Calculated properties

* ZrTa2N3 in P-62c: r²SCAN-L volume per atom 12 Å3/atom
* NiCu2PSe4 in P1: r²SCAN density ρ 5.46 g/cc
* Cr2AgYO8 in I-4, at 300 K: r²SCAN ω at 50% κph accumulation (100 nm grains) 68 cm⁻¹, ω at 90% κph accumulation (100 nm grains) 329 cm⁻¹
* Ba2Si (dibarium silicide) in Pnma, Y atom occupying a Ba lattice site, site 4c at 0.15 0.25 0.58: r²SCAN with HSE06 band edges (remark: further charges may be stable) ε(0/+) − Ev 0.30 eV, Ec − ε(0/+) 0.00 eV
* GaFeSc in Imma: r²SCAN compression modulus 105 GPa
* Al2AsP in P-4m2: HSE calculated Eg (direct) 2.11 eV, calculated band gap in the presence of spin-orbit coupling 1.82 eV
* MnTlCs2Cl6 in Fm-3m, (110) face, 7.5 Å film: r²SCAN+SOC CBM depth below vacuum 5.6 eV
* ordered Sr0.5Ca0.5O in P4/nmm, 4 + 4 superlattice: RS-DDH calculated Eg 5.7 eV